Computed values

trigonal AlNH3PO4 (P3) / r²SCAN+D4 / unit cell volume: 114.9 Å³ / number of formula units Z: 1
Ba2HfPbO6 (P4/mmm) / PW91 / unit cell volume: 157.0 Å³ / number of atoms in the cell: 10
monoclinic ScCuTe2 (C2/m) / r2SCAN meta-GGA / unit cell volume (Z = 4): 408.8 Å³
tetragonal RuTa3 (P4/mmm) / DFT (PBEsol) / unit cell volume: 66.08 Å³ / number of formula units Z: 1